Calculated properties

HSE03 run on Zr2TiVN4 (11-20) surface in #160, thickness t = 4.6 Å (remark: doubtful: it includes the strain energy of another functional's geometry) finished: surface energy σ = 2.61 J/m²
r²SCAN run on AuScO2 in R-3m, at 600 K finished: κ_ph = 7.6 W/mK, lattice thermal conductivity κ_pure of isotopically pure material = 7.6 W/mK, phonon thermal conductivity for a grain size of 100 nm = 5.9 W/mK, lattice thermal diffusivity (D_lat) = 2.7 mm²/s, constant-volume volumetric heat capacity ρc_v = 2.82 MJ/(m³ K), C_v-weighted anharmonic phonon linewidth as % of frequency = 4.2
r2SCAN+rVV10 run on rhombohedral Ti5Al2C3(0001)/cubic HfN(100) interface finished: ideal work of separation = 2.47 J/m², shortest distance across the interface = 2.88 Å, contact potential difference Φ(Ti5Al2C3) − Φ(HfN) = 2.50 eV
r2SCAN+rVV10 run on Fr2FeS2 in #72 finished: J_s = 0.29 T